* orthorhombic RuAl5 (Pmmm): hybrid DFT (HSE06) frequency of the lowest Γ-point optical mode (negative values denote imaginary frequencies) 132.3 1/cm
* orthorhombic ordered GaP0.25As0.25Sb0.5 (Pmm2), uniaxial [010] strain of -1.5%: DFT (r2SCAN) frequency of the lowest Γ-point optical mode (negative values denote imaginary frequencies) 57.48 1/cm
* monoclinic CaSnC4N4S4 (C2), in the CaPbC4N4S4 lattice: DFT (PBEsol) frequency of the lowest Γ-point optical mode (negative values denote imaginary frequencies) 42.53 1/cm
* tetragonal Nb2MoZn (P4/mmm), uniaxial [110] strain of -0.75%: DFT (r2SCAN) frequency of the lowest Γ-point optical mode (negative values denote imaginary frequencies) 137.1 1/cm
* NaGeCl3 (R3c): PET-OMat-S (machine-learned potential) frequency of the lowest Γ-point optical mode (negative values denote imaginary frequencies) 35.41 1/cm
* cubic ScZrAl4 (F-43m): DFT (PBEsol) frequency of the lowest Γ-point optical mode (negative values denote imaginary frequencies) 160.1 1/cm
* tetragonal Cs2ZnH4 (I4/mmm): DFT (PBEsol) frequency of the lowest Γ-point optical mode (negative values denote imaginary frequencies) -322.5 1/cm, mean high-frequency relative permittivity 5.068, orientationally averaged refractive index in the long-wavelength limit 2.251, extraordinary minus ordinary refractive index -0.261
* Cu2SiSTeSe (P21): DFT (PBEsol) frequency of the lowest Γ-point optical mode (negative values denote imaginary frequencies) 50.04 1/cm
* BaO (P42/mnm): SevenNet-0 (machine-learned potential) frequency of the lowest Γ-point optical mode (negative values denote imaginary frequencies) 25.08 1/cm
* tetragonal AlB2P2As (I-4m2): DFT (r2SCAN) frequency of the lowest Γ-point optical mode (negative values denote imaginary frequencies) 159.8 1/cm, Tr(κL)/3 at 300 K 128.4 W/(m·K), lattice thermal conductivity perpendicular to the c axis at 300 K 153.7 W/(m·K), isotopically pure lattice thermal conductivity κ_pure at 300 K, averaged over x, y and z 131.0 W/(m·K)
* hexagonal Y3PdZn2Al3 (P-62m): SevenNet-l3i5 (machine-learned potential) frequency of the lowest Γ-point optical mode (negative values denote imaginary frequencies) 81.85 1/cm
* rhombohedral ordered GeS0.25Se0.25Te0.5 (R3m), under 4.5 GPa pressure: DFT (r2SCAN) frequency of the lowest Γ-point optical mode (negative values denote imaginary frequencies) 50.84 1/cm
* CdMgTe2 (Pmm2): DFT (r2SCAN) frequency of the lowest Γ-point optical mode (negative values denote imaginary frequencies) 27.44 1/cm
* monoclinic ordered HfS1.25Te0.75 (Pm), uniaxial [100] strain of -0.8%: rVV10 frequency of the lowest Γ-point optical mode (negative values denote imaginary frequencies) 18.47 1/cm
* trigonal Ti4CuAl3 (P3m1): SevenNet-l3i5 (machine-learned potential) frequency of the lowest Γ-point optical mode (negative values denote imaginary frequencies) 43.05 1/cm
* tetragonal Ti2AlAg (P4/mmm): DFT (LDA) frequency of the lowest Γ-point optical mode (negative values denote imaginary frequencies) 168.7 1/cm